[r2SCAN] orthorhombic RhIn₂Sn (Cmcm), recoil-free γ-ray resonance absorption by tin-119: δ(Sn) relative to CaSnO₃ or SnO₂ = 2.38 mm/s, QS(Sn) = -2.08 mm/s, EFG tensor eigenvalue Vzz for Sn = 23.6 ×10²¹ V/m², EFG asymmetry parameter η at the Sn site = 0.62
[r2SCAN] KCd(CO3)2 (C2/c): ΔHf = -1.47 eV atom⁻¹
[r2SCAN] Mn3ZnN (P21/m): calculated band-gap energy = 0.00 eV
[r2SCAN] tetragonal Y₂Pd₄CuGa₃ (P4̄m2): mean net atomic charge of Y from Bader analysis = 1.79 e, mean net atomic charge of Pd from Bader analysis = -0.96 e, mean net atomic charge of Cu from Bader analysis = -0.11 e, mean net atomic charge of Ga from Bader analysis = 0.12 e
[r²SCAN+rVV10] monoclinic Pa₂ICl₈ (C2/m): me*[001] = 1.4 m₀
[r²SCAN+U shifted to the HSE06 gap] triclinic Li₂Ni₃O₆ (P1̄): calculated absorption threshold measured from the band-gap energy = 0.22 eV, direct absorption edge (α = 10 μm⁻¹) = 2.35 eV, absorption coefficient at 589 nm from direct transitions = 1.3 per μm, ideal solar cell efficiency for a 0.5 μm thick absorber with direct absorption only = 17.8 %
[HSE06] monoclinic La₂GaN₃ (C2/c), C_N center, site 4e at 0 0.99 0.25: transition level ε(3+/0) measured from the VBM = 0.93 eV, transition level ε(3+/0) measured down from the CBM = 1.70 eV, transition level ε(0/-) measured from the VBM = 0.95 eV, transition level ε(0/-) measured down from the CBM = 1.68 eV
[HSE06] AlCuS2 (R-3m): ΔHf = -0.86 eV atom⁻¹
[r2SCAN] triclinic BaSrAl₄O₈ (P1) (remark: doubtful: it includes the strain energy of another functional's geometry): ΔHf = -3.37 eV atom⁻¹
[r²SCAN+rVV10] rhombohedral ZnSiF₆·6H₂O (R3̄): electron density-of-states effective mass = 0.53 m₀, conduction band effective density of states Nc at 300 K = 9.8e+18 per cm³, energy separation between the two lowest conduction bands = 3.74 eV, hole mass = 9.8 m₀, hole density-of-states effective mass = 19 m₀, effective density of states for holes at T = 300 K = 2e+21 per cm³
[r²SCAN+rVV10 with HSE06 band edges] In4Se3 (Pnnm), As on Se's site, site 4g at 0.35 0.1 0, in the growth that favours it most: formation energy for EF in the middle of the band gap = 0.54 eV
[PBEsol+DMFT] rhombohedral Cr₂TaNbC₄ (R3m), R3m order with 20% unlike pairs: maximum PM-phase persistent d-shell moment = 1.182 μ_B, maximum equal-time d-shell moment = 2.215 μ_B, QP mass enhancement = 2.272